DFT results

## Ti4Ni2O in Fd-3m, (100) surface
r2SCAN meta-GGA results
r2SCAN-calculated adsorption energy E<sub>ads</sub> for CO: -4.238 eV